DFT results

## high-pressure clinoenstatite (MgSiO3)
r²SCAN results
mean Bader charge (Mg): 1.77 e
mean Bader charge (Si): 3.32 e
mean Bader charge (O): -1.70 e

## Ba2 Mg1 Sn7 (space group P-4m2, No. 115)
r²SCAN results
mean Bader charge (Ba): 1.31 e
mean Bader charge (Mg): 1.38 e
mean Bader charge (Sn): -0.57 e

## RbNa3Cu2As2 (space group Pm)
r²SCAN results
mean Bader charge (Rb): 0.68 e
mean Bader charge (Na): 0.81 e
mean Bader charge (Cu): -0.14 e
mean Bader charge (As): -1.42 e

## FeZrF6 (space group Immm)
r²SCAN+U results
mean Bader charge (Fe): 1.66 e
mean Bader charge (Zr): 2.91 e
mean Bader charge (F): -0.76 e

## Cu1 Fe1 In2 Rh4 (space group P4/mmm, No. 123)
r²SCAN results
mean Bader charge (Fe): 0.73 e
mean Bader charge (Rh): -0.57 e
mean Bader charge (Cu): 0.17 e
mean Bader charge (In): 0.70 e

## Ga2 S1 Se1 Te1 (space group Cc, No. 9)
r²SCAN+rVV10 results
mean Bader charge (Ga): 1.01 e
mean Bader charge (Te): -0.43 e
mean Bader charge (Se): -0.73 e
mean Bader charge (S): -0.86 e

## Sm3Pt7Sb4 (space group C2/m)
r²SCAN results
mean Bader charge (Sm): 1.71 e
mean Bader charge (Pt): -0.92 e
mean Bader charge (Sb): 0.32 e

## Al1 Cr2 Pt5 (space group Pbam, No. 55)
r²SCAN results
mean Bader charge (Cr): 1.11 e
mean Bader charge (Pt): -0.88 e
mean Bader charge (Al): 2.15 e

## Fe8 Mg1 Ta3 (space group P3m1, No. 156)
r²SCAN results
mean Bader charge (Mg): 1.58 e
mean Bader charge (Ta): 0.80 e
mean Bader charge (Fe): -0.50 e

## Al1 O6 Pd1 Sr2 (space group I4/m, No. 87)
r²SCAN results
mean Bader charge (Sr): 1.63 e
mean Bader charge (Pd): 1.63 e
mean Bader charge (Al): 2.60 e
mean Bader charge (O): -1.25 e

## Ba2 Bi5 Ni1 (space group I4mm, No. 107)
r²SCAN+rVV10 results
mean Bader charge (Ba): 1.23 e
mean Bader charge (Ni): -0.32 e
mean Bader charge (Bi): -0.43 e

## B4 Be2 Zr3 (space group C2/m, No. 12)
r²SCAN results
mean Bader charge (Zr): 1.63 e
mean Bader charge (Be): 1.21 e
mean Bader charge (B): -1.83 e